First-principles data

[r2SCAN] PtCuPS2 (Cmc2_1): first-neighbor distance r(P–S) = 2.13 Å, first-neighbor distance r(Cu–S) = 2.23 Å, first-neighbor distance r(Pt–P) = 2.37 Å
[r2SCAN+SOC] sodium tripolyphosphate (Na5P3O10) (C2/c), holes (remark: The holes are so heavy that they may hop rather than move in bands, which the calculation assumes): thermopower S with 1e+18 carriers/cm³ at 300 K = 812 μV/K, thermopower S with 1e+19 carriers/cm³ at 300 K = 613 μV/K, thermopower S with 1e+20 carriers/cm³ at 300 K = 415 μV/K, thermopower S with 1e+21 carriers/cm³ at 300 K = 216 μV/K